r2SCAN+U predicts that Tl2PuO2Cl4 [C2/m] has an other spins edge below the valence band top of 0.04 eV and an other spins edge above the conduction band bottom of 0.30 eV.
DFT (r2SCAN) gives Rb2KYF6 [P21/c, monoclinic] a rms displacement along one axis at 298 K (Rb) of 0.167 Å, a rms displacement along one axis at 298 K (K) of 0.133 Å, a rms displacement along one axis at 298 K (Y) of 0.112 Å and a rms displacement along one axis at 298 K (F) of 0.187 Å.
RPBE gives the (001) surface of Ge34Sb5 [P-1] (remark: relaxed again to a volume 9% larger than its try's) an adsorption energy of H by RPBE of -0.12 eV, an adsorption energy of OH by RPBE of -0.10 eV and an adsorption energy of H less that of OH by RPBE of -0.02 eV.
DFT (r2SCAN) predicts that MgGaSn [I4mm, tetragonal] has a plasma frequency of 9.41 eV, a rms Fermi velocity of 13.6 ×10⁵ m/s, a resistivity times mean free path of 7.91 ×10⁻¹⁶ Ω m², a lowest plasma frequency of 8.29 eV, a highest plasma frequency of 9.92 eV and a resistivity times mean free path along best axis of 7.24 ×10⁻¹⁶ Ω m².
r2SCAN+rVV10 predicts that BiSe2 [C2/m] (at 300 K) has a median speed (heat carriers along the worst direction) of 0.85 km/s and a median lifetime (heat carriers along the worst direction) of 23 ps.
rSCAN gives Hf2PdSi2 [Immm, orthorhombic] a density of states within about 0.4 eV of the Fermi level of 0.502 states/eV per atom.
DFT (r2SCAN) predicts that MgPt5Ag2 [I4/mmm, tetragonal] has a colour CIELAB (L*) of 85, a colour CIELAB (a*) of 0.00, a colour CIELAB (b*) of 3 and a colour CIELAB (C*) of 3.
HLE16 predicts that NaScOsH6 [F-43m, cubic] has a mean electronic relative permittivity of 6.459, a long-wavelength refractive index (mean over directions) of 2.542 and a birefringence (extraordinary less ordinary index) of 0.000.
DFT (r2SCAN) predicts that Ba3Ca2Au4Zn2 [P-3m1, trigonal] has an electrons per atom (filled shells, Ba 5p) of 6.0, a band centre from the Fermi level (filled shells, Ba 5p) of -14.05 eV, an electrons per atom (filled shells, Au 5d) of 9.8, a band centre from the Fermi level (filled shells, Au 5d) of -4.80 eV, an electrons per atom (filled shells, Zn 3d) of 10 and a band centre from the Fermi level (filled shells, Zn 3d) of -7.51 eV.
r2SCAN+rVV10 gives Sb4Te2Se [R-3m] an electrons per atom (filled shells, Sb 5s) of 1.9, a band centre from the Fermi level (filled shells, Sb 5s) of -9.43 eV, an electrons per atom (filled shells, Sb 5p) of 2.9, a band centre from the Fermi level (filled shells, Sb 5p) of -3.92 eV, an electrons per atom (filled shells, Te 5s) of 1.9 and a band centre from the Fermi level (filled shells, Te 5s) of -11.79 eV.
r2SCAN+rVV10 predicts that a (100)-oriented surface of KSrPS4 [Pnma, orthorhombic] (top layer K, then S) has a surface energy of 0.24 J/m².
r2SCAN+rVV10 gives BaCeAgTe2Se [Cmcm, orthorhombic] a band centre from the valence band top (filled shells, Ce 4f) of -0.17 eV, an electrons per atom (filled shells, Te 5s) of 1.8, a band centre from the valence band top (filled shells, Te 5s) of -10.82 eV, an electrons per atom (filled shells, Te 5p) of 4.9, a band centre from the valence band top (filled shells, Te 5p) of -2.30 eV and an electrons per atom (filled shells, Se 4p) of 4.9.
r2SCAN+D3(BJ) predicts that ZrSn2Se4Te2 [P3m1] (+0.75% biaxial strain in the (0001) plane) has a lowest optical phonon at the zone centre (negative if imaginary) of 16.62 cm⁻¹.
DFT-PBEsol gives TaFeB2 [Pnma] (on the lattice of MoFeB2) a density of states within about 0.4 eV of the Fermi level of 0.580 states/eV per atom.
hybrid DFT (HSE06) gives Mg2SnS4 [Pnma, orthorhombic] a computed least direct gap of 3.24 eV, a computed band gap with spin-orbit coupling of 3.22 eV and a computed least direct gap with spin-orbit coupling of 3.22 eV. Experimentally, it has a band gap of 2.05 eV (orthorhombic, approximate).
r2SCAN+rVV10 with HSE06 band edges gives rhombohedral Bi2Se3(0001) on top of hexagonal MoS2(0001) a valence offset (film less substrate) of -0.15 eV.